Calculated properties

According to DFT-r2SCAN, Cr$_{4}$Rh$_{4}$Pt$_{5}$ in I4/m, no. 87 has a total spin moment of 0.00 μB/formula unit.
At the r²SCAN+rVV10 level, Ta$_{3}$Nb$_{2}$S$_{2}$ in I4/mmm, no. 139 shows a total magnetic moment of 0.00 μB/formula unit.
At the DFT-PBE level, LaTi$_{2}$NbO$_{7}$ in Cmcm, no. 63 (remark: another spin order may be lower) shows a net magnetic moment of 1.97 μB per formula unit.
At the r²SCAN+D4 level, BiCuS2 in Pnma shows a total magnetic moment per formula unit of 0.00 μB.
At the optB86b-vdW+U level, gadolinium vanadate (GdVO$_{4}$) in P4/nbm, no. 125 (remark: other calculations of this phase find no net moment) shows a total spin moment per formula unit of 7.00 μB.
According to DFT-r2SCAN, Be$_{5}$Fe in F$\bar{4}$3m, no. 216 (remark: other calculations of this phase find no net moment) has a net magnetic moment of 1.81 μB per formula unit.
According to DFT-r2SCAN, ZrTa$_{2}$C$_{2}$ in R3m, no. 160 has a net magnetic moment per formula unit of 0.00 μB.
According to DFT-PBE, Na$_{8}$VBi$_{4}$ in Fd$\bar{3}$m, no. 227 (remark: another spin order may be lower) has a total spin moment of 1.00 μB/formula unit.
At the DFT-r2SCAN level, RuIrSiP in P2$_{1}$/c, no. 14 shows a total magnetic moment of 0.00 μB/formula unit.
According to DFT-PBEsol, TiW$_{2}$VO$_{8}$ in Cm, no. 8 (remark: another spin order may be lower) has a magnetic moment of 0.97 μB per formula unit.
According to DFT-HSE06, ScVO$_{3}$ in R$\bar{3}$, no. 148 (remark: the magnetic order is undecided) has a total magnetic moment of 0.00 μB/formula unit.
At the DFT-r2SCAN level, gadolinium cuprate (Gd$_{2}$CuO$_{4}$) in I4/mmm, no. 139 (remark: other calculations of this phase find no net moment) shows a net moment of 14.14 μB/formula unit.
According to r²SCANh, Rb16Li7AuAl8H48 in C2/m has a magnetic moment per formula unit of 0.00 μB.
At the DFT-r2SCAN level, Sr$_{4}$PI$_{5}$ in C2/m, no. 12 shows a net magnetic moment per formula unit of 0.00 μB.
At the r²SCAN+rVV10 level, Ca$_{2}$PbF$_{6}$ in I4/mmm, no. 139 shows a net moment of 0.00 μB per formula unit.
According to r²SCAN+rVV10, Co$_{7}$AuIn$_{4}$ in P2/m, no. 10 (remark: another spin order may be lower) has a net moment of 10.03 μB per formula unit.
According to DFT-r2SCAN, ZrMn3SnB in P6/mmm (remark: the magnetic order is undecided) has a magnetic moment of 0.00 μB/formula unit.
According to PBEsol+SOC, Pt$_{2}$VNiGe$_{2}$ in P$\bar{4}$m2, no. 115 (remark: another spin order may be lower) has a total magnetic moment per formula unit of 1.54 μB.
At the DFT-r2SCAN level, NdMgAg$_{2}$ in R$\bar{3}$m, no. 166 (remark: 4f moments left out) shows a net moment of 0.00 μB/formula unit.
According to r²SCAN+rVV10, RbCu$_{3}$Br$_{4}$ in I222, no. 23 has a magnetic moment per formula unit of 0.00 μB.
At the r²SCAN+rVV10 level, TiTeF$_{8}$ in I$\bar{4}$, no. 82 shows a total magnetic moment of 0.00 μB per formula unit.
At the HSE12 level, VFeSb in P63/mmc (remark: doubtful; other calculations of this phase find no net moment) shows a magnetic moment of 5.99 μB per formula unit.
At the DFT (LDA) level, cubic perovskite barium ruthenate in Pm$\bar{3}$m, no. 221 shows a magnetic moment of 1.55 μB per formula unit.
At the r²SCAN+rVV10 level, RbK3Cl4 in I4/m shows a net moment per formula unit of 0.00 μB.